Computed values

- Ag2CuNTe4 [I-4, No. 82]: r2SCAN meta-GGA volume of the conventional unit cell (Z = 2) 405.7 Å³
- Rb2TlInBr4 (rubidium thallium indium bromide) [P2/m, No. 10]: optB88-vdW cell volume V (8 atoms) 312.4 Å³
- CsRbS3 (cesium rubidium sulfide) [Cmc2_1, No. 36]: r²SCAN+rVV10 unit cell volume 625.2 Å³, number of atoms in the cell 20
- Bi25O35(AsO4) [P1, No. 1]: r2SCAN meta-GGA cell volume 1089 Å³, number of formula units Z 1
- In2Ga2SSe3 [Pm, No. 6]: PET-OMAD-S+D3(BJ) (machine-learned potential) volume of the unit cell 194.3 Å³, number of atoms in the cell 8
- HfNbVSi6 (hafnium niobium vanadium silicide) [P2, No. 3]: DFT (PBE) unit cell volume (9 atoms) 131.5 Å³
- La2HfZrGe2 (lanthanum hafnium zirconium germanide) [C2/m, No. 12]: r2SCAN meta-GGA cell volume V 304.1 Å³, number of atoms in the cell 12
- Mo2S3 [P21/m]: PBE+U conventional cell volume 210.4 Å³, number of atoms in the cell 10, volume per atom 21.04 Å³
- Hf2TiN (hafnium titanium nitride) [Immm, No. 71]: DFT (PBEsol) unit cell volume (8 atoms) 127.0 Å³
- intermetallic NbMoRhAl5 [Pmm2, No. 25]: DFT (PBEsol) cell volume V 120.1 Å³, number of atoms in the cell 8
- intermetallic Li3ErBi2 [P-3m1, No. 164]: HSE06 hybrid DFT cell volume (Z = 1) 133.7 Å³
- AgIn31Te16Se32 [Cm]: r²SCAN+rVV10 volume of the conventional unit cell (Z = 2) 5366 Å³
- thortveitite (scandium pyrosilicate) [C2/m, No. 12]: PET-MAD-S 1.6 (machine-learned potential) unit cell volume 253.4 Å³, number of atoms in the cell 22
- VS [Cm]: DFT (PBEsol) unit cell volume (Z = 4) 108.0 Å³, volume per atom 13.50 Å³
- Be (beryllium) [P6_3/mmc, No. 194]: AM05 unit-cell volume 15.78 Å³, number of atoms in the cell 2
- cubic perovskite CsCdBr3 [Pm-3m]: PET-OMat-S (machine-learned potential) conventional cell volume (Z = 1) 177.6 Å³